Simulation summary

When NbRh3 (Pm-3m) is calculated with r2SCAN meta-GGA, the highest phonon frequency is 257 cm-1, the mean phonon frequency is 172 cm-1, the Debye temperature of the mean phonon frequency is 330 K, the widest phonon gap is 0 cm-1, the zero point energy is 32.0 meV/atom and the isochoric specific heat at 298 K is 0.234 J/(g K). When the P63mc CdSe (11-20)/P3121 Te (10-10) heterointerface is calculated with r²SCAN+rVV10 with HSE06 band edges, the valence offset (film less substrate) is -1.28 eV and the conduction offset (film less substrate) is -0.238 eV. When Ho3ONSe2 (C2/m) is calculated with r2SCAN meta-GGA, the electron density of states mass is 1.8 m_e, the effective density of conduction states at 300 K is 6.3e+19 per cm³, the distance to the next conduction band is 0.07 eV, the hole mass is 1.0 m_e, the hole density of states mass is 2.0 m_e and the effective density of valence states at 300 K is 6.9e+19 per cm³. When V3SeI7 (P1) is calculated with r²SCAN+U+rVV10, the energy above hull is 56 meV/atom, the density is 5.25 g/cm³ and the formation energy with spin-orbit coupling is -0.566 eV/atom.